Simulation summary

phosphorus(III) chloride (PCl₃) (Pnma) / r2SCAN+D4 / volume of the unit cell (16 atoms) 455.4 Å³
Ba₂H₅Ir (I4mm) / hybrid DFT (HSE06) / unit cell volume (Z = 2) 261.8 Å³ / volume per atom 16.36 Å³
LiPd₂Tl (I4/mmm) / DFT (PBE) / cell volume V 132.9 Å³ / number of formula units Z 2
stannic oxide (SnO₂) (P3₂21) / PET-MAD-S 1.6 (machine-learned potential) / unit cell volume 151.1 Å³ / number of formula units Z 3